DFT results

| compound | space group | theory | remark | result |
|---|---|---|---|---|
| NaNbO3 (sodium niobium oxide) | R-3c | r2SCAN+rVV10 | - | total magnetic moment 0.00 μB/formula unit |
| KLaHf2Te2O12 | P-3 | DFT-r2SCAN | - | magnetic moment 0.00 μB per formula unit |
| Li2Si2O5 (lithium disilicate) | I222 | DFT-r2SCAN | - | net magnetic moment 0.00 μB/formula unit |
| Mn7Al2 | P-3m1 | OFR2 | doubtful; another spin order may be lower | net magnetic moment 2.50 μB/formula unit |
| trigonal magnesium arsenide | - | DFT-HSE06 | - | net moment 0.00 μB/formula unit |
| Th3SnO4 | P4/mmm | DFT-PBEsol | - | net magnetic moment 0.00 μB/formula unit |
| ScCo | Pm-3m | r2SCAN-L | - | magnetic moment 0.22 μB/formula unit |
| WCl4 (tungsten tetrachloride) | Fdd2 | r2SCAN+U+rVV10 | - | magnetic moment per formula unit 0.00 μB |